{"compound": "Ti4SiN2", "space_group": "Cmcm, no. 63", "method": "r²SCAN", "phonon-limited resistivity at 300 K along the best direction [μΩ cm]": 28.87}
{"compound": "CuMnTe2", "space_group": "I-42d, no. 122", "method": "PBEsol", "phonon-limited resistivity at 300 K along the best direction [μΩ cm]": 52.96, "mean spin polarisation of a current that phonons alone scatter [%]": 100, "size of the mean spin polarisation of a current that phonons alone scatter [%]": 100, "largest spin polarisation along any direction of a current that phonons alone scatter [%]": 100}